{"formula": "orthorhombic ScVO4", "sg": "Cmcm, #63", "case": "Sc vacancy (Vac_Sc), at the chemical potential limit most favorable to the defect", "xc": "r2SCAN with HSE06 band edges", "remark": "further charges may be stable", "formation energy with Fermi level at valence band top (charge +2) [eV]": 4.36, "formation energy with Fermi level at valence band top (charge +1) [eV]": 5.30, "formation energy with Fermi level at valence band top (charge 0) [eV]": 6.54, "formation energy with Fermi level at valence band top (charge -1) [eV]": 7.74, "formation energy with Fermi level at valence band top (charge -2) [eV]": 9.30, "formation energy with Fermi level at valence band top (charge -3) [eV]": 10.96}